First-principles data

Within r2SCAN, Rb$_{4}$PoO$_{5}$ (P$\bar{1}$) is found to have an energy above hull of 0.0 meV/atom, a cohesive energy of 3.28 eV/atom, a density of 5.25 g/cm³ and a formation energy with spin-orbit coupling of -1.276 eV/atom.
Within r2SCAN, CaRh$_{2}$B$_{2}$ (I4/mmm) is found to have a colour CIELAB (L*) of 69, a colour CIELAB (a*) of -1, a colour CIELAB (b*) of 9 and a colour CIELAB (C*) of 9.
Hg$_{2}$Zn$_{2}$OF$_{6}$ (Fd$\bar{3}$m) (at 300 K) was studied in r2SCAN, where its frequency below which heat is carried in 100 nm grains (50%) equals 48 cm-1 and its frequency below which heat is carried in 100 nm grains (90%) equals 256 cm-1.
Substitutional Cl on the O site ($\mathrm{Cl_{O}}$) in Ba$_{2}$Zr$_{7}$O$_{16}$ (R$\bar{3}$) (site 18f at 0.01 0.27 0.96) was studied in r2SCAN with HSE06 band edges (remark: further charges may be stable), where its zero phonon line (hole capture at charge 0) equals 4.67 eV, its relaxation energy (hole capture at charge 0) equals 0.96 eV, its mean phonon energy (hole capture at charge 0) equals 62 meV, its lower bound on the Huang Rhys factor (hole capture at charge 0) equals 15.4, its classical barrier to nonradiative capture (hole capture at charge 0) equals 3.58 eV and its emission peak if radiative (hole capture at charge 0) equals 3.71 eV.
Sr$_{2}$Ag$_{3}$Sn (Cm) was studied in r2SCAN, where its absorption of a small sphere in water (400 to 700 nm) equals 24 μm²/μm³ and its absorption of a small sphere in water (700 to 1350 nm) equals 5.3 μm²/μm³.
Within r2SCAN, pyrochlore Cd$_{2}$Ta$_{2}$O$_{7}$ is found to have an electrons per atom (filled shells, Cd 4d) of 10, a band centre from the valence band top (filled shells, Cd 4d) of -6.04 eV, an electrons per atom (filled shells, Ta 5d) of 2.3, a band centre from the valence band top (filled shells, Ta 5d) of -3.82 eV, an electrons per atom (filled shells, O 2p) of 5.0 and a band centre from the valence band top (filled shells, O 2p) of -2.13 eV.
P-type conduction in CaBi$_{3}$O$_{6}$ (R$\bar{3}$) was studied in r2SCAN with spin–orbit coupling (remark: The undoped crystal's own electrons and holes change the coefficient by 10 μV/K or more up to 10²¹ per cm³ at 300 K, up to 10²¹ at 600 K and up to 10²¹ at 900 K, and the second set's often at heavier doping and lower temperature too. Those values hang on the overlap, and on giving electrons and holes the same relaxation time. r2SCAN can close a real gap. HSE06 gives these bands no gap), where its highest power factor over relaxation time (300 K) equals 1.4 ×10¹⁰ W/(m K² s), its highest power factor over relaxation time (600 K) equals 3.7 ×10¹⁰ W/(m K² s) and its highest power factor over relaxation time (900 K) equals 5.4 ×10¹⁰ W/(m K² s).
BaCu(CO$_{3}$)F$_{2}$ (P6$_{3}$/m) was studied in r2SCAN+U, where its mean Bader basin volume (Ba) equals 22.7 Å³, its mean Bader basin volume (Cu) equals 9.2 Å³, its mean Bader basin volume (C) equals 2.8 Å³, its mean Bader basin volume (O) equals 12.5 Å³ and its mean Bader basin volume (F) equals 13.5 Å³.